Calculated properties

Q: What does r2SCAN+rVV10 give for Cd2Ta2O7 (space group Fd-3m)?
A: The calculated band gap Eg is 2.62 eV.
Experimentally, Cd2Ta2O7 (Fd-3m) has a band gap of 3.35 eV.

Q: What does DD-r2SCANH with spin-orbit coupling give for Tl2TeO3 (space group P21/c)?
A: The calculated band gap Eg is 3.04 eV.

Q: What does G0W0 with spin-orbit coupling give for triclinic SbI3Cl8 (space group P-1)?
A: The calculated band gap Eg is 3.04 eV.

Task: estimate the SCAN result for orthorhombic BeCd2SSe2 (space group Imm2).
Answer: calculated band gap Eg 1.49 eV

Task: estimate the GW (G0W0@HSE06) result for tetragonal KMgP (space group P4/nmm) (start: HSE06).
Answer: calculated band gap Eg 3.04 eV

Q: What does HSE06@PBE give for trigonal CaAl2C2 (space group P-3m1)?
A: The calculated band gap Eg is 1.71 eV.

Task: estimate the HSE result for orthorhombic SrMgSi (space group Pnma).
Answer: calculated band gap Eg 0.33 eV

Q: What does LDA give for tetragonal CaGe2 (calcium digermanide) (space group I4/mmm)?
A: The calculated band gap Eg is 0.00 eV.

Task: estimate the HSE result for monoclinic Hf(CN2)2 (hafnium carbodiimide) (space group C2/m).
Answer: calculated band gap Eg 3.41 eV

Q: What does PBE0@PBE give for rhombohedral B2AsSb (space group R3m) (-3% strain applied along the [0001] axis)?
A: The calculated band gap Eg is 1.93 eV.

Q: What does HSE give for tetragonal Li2Th5As2O8 (space group I4/mmm)?
A: The calculated band gap Eg is 1.60 eV.

Q: What does HSE give for hexagonal K4Ra2SnAs4 (space group P6_3cm)?
A: The calculated band gap Eg is 1.10 eV.

Task: estimate the PW91 result for rhombohedral MgHg4S4Se (space group R3m).
Answer: calculated band gap Eg 0.00 eV

Task: estimate the GGA-PBE result for Pb2ZrTiO6 (space group P4/mmm).
Answer: calculated band gap Eg 1.71 eV

Q: What does an optimally tuned hybrid with spin-orbit coupling give for tetragonal RhNbO4 (space group I4_1md)?
A: The calculated band gap Eg is 2.02 eV.

Task: estimate the GGA-PBE result for tetragonal ordered CdS0.5Te0.5 (space group P-4m2).
Answer: calculated band gap Eg 0.47 eV